When Sr3Ag2Mg2P4 [P-3m1] (+1% (10-10) biaxial strain) is calculated with LDA, the computed smallest valence-to-conduction band gap at the same k-point is 0.497 eV.